First-principles data

With PBE+D3, we obtain for vaesite (NiS2) (remark: D3 may have made this false) a cell volume V (12 atoms) of 171.7 Å³ and a volume per atom of 14.31 Å³.
With rev-vdW-DF2, we obtain for Na2N (I4/mmm) a cell volume V (Z = 4) of 278.9 Å³.
With SCAN, we obtain for LaIr3 (R-3m) a unit cell volume (hexagonal axes, Z = 9) of 644.2 Å³.
With SevenNet-0 (machine-learned potential), we obtain for MgZrO3 (C2/m) a unit cell volume of 269.9 Å³, a number of formula units Z of 4 and a volume per atom of 13.50 Å³.